Computed values

* melilite-type Dy2Be2GeO7: r2SCAN meta-GGA strongest infrared line 917 cm-1, strongest infrared line's intensity 1214 km/mol, total infrared intensity 8713 km/mol, highest polar longitudinal frequency 1026 cm-1